{"compound": "Dy2O2S", "space_group": "No. 164", "system": "valence-band holes", "method": "HSE06", "thermopower S with 1e+18 carriers/cm³ at 300 K [μV K⁻¹]": 615, "thermopower S with 1e+19 carriers/cm³ at 300 K [μV K⁻¹]": 417, "thermopower S with 1e+20 carriers/cm³ at 300 K [μV K⁻¹]": 223, "thermopower S with 1e+21 carriers/cm³ at 300 K [μV K⁻¹]": 59}
{"compound": "InBi2S4F", "space_group": "No. 12", "system": "conduction electrons", "method": "r2SCAN+SOC", "thermopower S with 1e+18 carriers/cm³ at 300 K [μV K⁻¹]": -556, "thermopower S with 1e+19 carriers/cm³ at 300 K [μV K⁻¹]": -358, "thermopower S with 1e+20 carriers/cm³ at 300 K [μV K⁻¹]": -169, "thermopower S with 1e+21 carriers/cm³ at 300 K [μV K⁻¹]": -42}